Computed values

* PdCd8Zn7Sn16Sb32 in P-4: r2SCAN+rVV10 volume of the conventional unit cell (64 atoms) 2090 Å³
* CsK3Au2Sb2 in Pm: r2SCAN volume of the conventional unit cell 290.3 Å³, number of formula units Z 1
* MgAg3 in I4/mmm: EAM (force field) volume of the conventional unit cell (Z = 2) 145.3 Å³
* Mg3Zn3GeSe8 in C2/m: PBEsol volume of the conventional unit cell (Z = 2) 610.6 Å³
* PrSiB3 in I-4m2: PBE volume of the conventional unit cell 530.8 Å³, number of atoms in the cell 40
* Ag2 F5 H2 in Immm, no. 71: PET-OMAD-S (machine-learned potential) volume of the conventional unit cell 236.5 Å³, number of atoms in the cell 18
* Al1 Na1 O8 W2 in P-3m1, no. 164: HSE06 volume of the conventional unit cell (12 atoms) 171.4 Å³
* In1 P1 S1 Te2 in Imm2, no. 44: PET-OMat-S (machine-learned potential) (remark: doubtful: it relaxed to a cell whose proportions differ from the given one's by over 8%) volume of the conventional unit cell 624.8 Å³, number of formula units Z 4, volume per atom 31.24 Å³
* Ge2 Nb1 Si6 Ta2 W1 in I4mm, no. 107: r2SCAN+SOC volume of the conventional unit cell (24 atoms) 351.5 Å³
* Al1 Ga3 Sb4 in Pmm2, no. 25: LDA volume of the conventional unit cell (8 atoms) 224.3 Å³
* Cr1 F3 K1 in Pnma, no. 62: r2SCAN volume of the conventional unit cell (20 atoms) 290.0 Å³
* HfO2 in Pca21: SevenNet-l3i5 (machine-learned potential) volume of the conventional unit cell 135.2 Å³, number of formula units Z 4, volume per atom 11.27 Å³
* Hf3 P8 Zr4 in C2/m, no. 12: r2SCAN volume of the conventional unit cell 576.3 Å³, number of formula units Z 2, volume per atom 19.21 Å³
* B2 Cl1 Eu1 O4 in P-1, no. 2: r2SCAN volume of the conventional unit cell 207.4 Å³, number of formula units Z 2
* Bi2 K3 La1 in I-42d, no. 122: r2SCAN+rVV10 volume of the conventional unit cell (24 atoms) 1065 Å³
* O8 V2 Zn3 in R-3m, no. 166: HSE06 volume of the conventional unit cell (hexagonal axes) 434.6 Å³, number of atoms in the cell 39
* C1 Se1 Ta2 Te1 in P3m1, no. 156: r2SCAN+rVV10 volume of the conventional unit cell 92.54 Å³, number of atoms in the cell 5
* K1 Ni2 O4 Rb3 in Amm2, no. 38: PBE volume of the conventional unit cell 460.7 Å³, number of formula units Z 2
* N7 Na9 W2 in R3, no. 146: r2SCAN volume of the conventional unit cell (hexagonal axes) 920.2 Å³, number of atoms in the cell 54
* Li1 Lu3 O5 in P-1, no. 2: r2SCAN volume of the conventional unit cell (Z = 6) 696.6 Å³
* Cd1 Ir1 Li2 in I4/mmm, no. 139: AM05 volume of the conventional unit cell 116.2 Å³, number of formula units Z 2
* Al1 C1 Ga1 O1 in P3m1, no. 156: PBEsol volume of the conventional unit cell 47.87 Å³, number of atoms in the cell 4
* Au1 Pt2 in P-3m1, no. 164: r2SCAN volume of the conventional unit cell (Z = 1) 47.88 Å³
* Ge1 Ni3 Pd1 Si3 in Pm, no. 6: PET-OMat-S (machine-learned potential) volume of the conventional unit cell 106.0 Å³, number of atoms in the cell 8